LiFeO₂ (I4₁/amd, #141) by PBEsol (remark: other calculations of this phase find no net moment) -> total magnetic moment 2.92 μB/formula unit
Li4Cu2Te2Se (P-3m1) by r2SCAN+D4 -> total magnetic moment per formula unit 0.00 μB
NdTe (Fm3̄m, #225) by PBEsol (remark: 4f moments left out) -> net moment 0.00 μB/formula unit
Ir₂Ni₃ (R3̄m, #166) by PBEsol (remark: doubtful: two programs disagree under PBEsol) -> total spin moment 0.36 μB/formula unit
LiPt3Al5Sn (P3m1) by r2SCAN -> magnetic moment 0.00 μB per formula unit
TlMnWCl₆ (P6̄, #174) by r2SCAN+U -> magnetic moment 0.00 μB per formula unit
HfZrTi2Mn8 (R3m) by r2SCAN -> magnetic moment per formula unit 8.02 μB
NbNi7 (Fm-3m) by r2SCAN (remark: another spin order may be lower) -> magnetic moment 2.27 μB/formula unit